antiperovskite La3AlN (Pm-3m, no. 221) (in the La3InN lattice) was studied in PBEsol, where its λe-ph equals 0.395 and its electron MFP at 300 K equals 5.637 nm.
Within PBEsol, fcc Ca (Fm-3m, no. 225) (remark: doubtful) is found to have a λe-ph of 0.131 and an electron MFP at 300 K of 16.63 nm.
Within PBEsol, titanium nitride (TiN) is found to have a λe-ph of 0.671 and an electron MFP at 300 K of 4.357 nm.
Within PBEsol, Ta (Im-3m) is found to have a λe-ph of 0.940 and an electron MFP at 300 K of 3.723 nm. In experiments on it, the electron–phonon coupling constant is 0.65.